When orthorhombic Ag3BaP (Cmcm) is calculated with r2SCAN meta-GGA, the formation energy is -0.29 eV/atom.